{"compound": "(101̄1) Eu₂PI surface", "space_group": "No. 166", "system": "top layer I, then Eu", "method": "r²SCAN+rVV10", "work function Φ [eV]": 3.55}
{"compound": "yavapaiite-type BaGe(PO₄)₂", "system": "at 300 K", "method": "r2SCAN", "median group velocity vg of the heat carriers in the direction of maximum thermal conductivity [km s⁻¹]": 2.7, "median lifetime of heat-carrying phonons along the direction of highest thermal conductivity [ps]": 1.7}